Simulation summary

crystal  space group  system  functional  result
rhombohedral FLuS  R-3m  free holes  HSE06+SOC  Seebeck coefficient at 900 K and a carrier concentration of 1e+18 cm⁻³ 662 uV/K; Seebeck coefficient at 900 K and a carrier concentration of 1e+19 cm⁻³ 464 uV/K; Seebeck coefficient at 900 K and a carrier concentration of 1e+20 cm⁻³ 275 uV/K; Seebeck coefficient at 900 K and a carrier concentration of 1e+21 cm⁻³ 112 uV/K
β-Ga2O3/β-Al0.5In0.5GaO3 on β-Ga2O3(010)  -  -  a dielectric-dependent hybrid+SOC  ΔEc (β-Al0.5In0.5GaO3 relative to β-Ga2O3) -0.108 eV; theoretical bandgap of β-Ga2O3 5.041 eV; theoretical bandgap of β-Al0.5In0.5GaO3 4.691 eV